{"formula": "orthorhombic Co1 Pt3 Y4", "sg": "No. 25", "xc": "r2SCAN", "states at Fermi level with spin-orbit coupling [per eV per atom]": 0.70, "cohesive energy with spin-orbit coupling [eV/atom]": 5.53}
{"formula": "monoclinic Ru1 Sc2 Sn2", "sg": "No. 12", "xc": "r2SCAN", "unscreened plasma energy of free electrons [eV]": 2.78, "least unscreened plasma energy over polarisations [eV]": 1.91, "lowest plasmon [eV]": 14.99, "sunlight absorbed by an opaque piece [%]": 47, "daylight through a 10 nm film [%]": 25, "width of hyperbolic range [eV]": 0.00}